First-principles data

Y2CuGaGe2 (Imm2)
functional: r2SCAN with spin-orbit coupling
r2SCAN mean spin splitting at EF: 10 meV